Crystal, Space group, Theory, Remark, Magnetic moment per formula unit [μB]
orthorhombic Pd3Co, "Imm2, no. 44", r2SCAN, -, 3.05
monoclinic Ce2HCl3, "C2/m, no. 12", r²SCAN+U, -, 0.00
rh-indium sesquioxide, -, r2SCAN, -, 0.00
Y2CuTiO6, P-6m2, r²SCAN+U, the magnetic order is undecided, 1.24
orthorhombic GaNiCsF6, "Imma, no. 74", PBE+U, -, 0.00
CaFeO3, Pnma, PBE, -, 3.40
monoclinic Fe3Si4, "C2/m, no. 12", r2SCAN, other calculations of this phase find no net moment, 5.21
monoclinic CsDy(C2O4)(SO4)·H2O, "P21/c, no. 14", r2SCAN, 4f moments left out, 0.00